First-principles data

PET-OMAD-S (machine-learned potential) predicts that Sn2AgPd2 (P-3m1, trigonal) has a bulk modulus B of 104 GPa.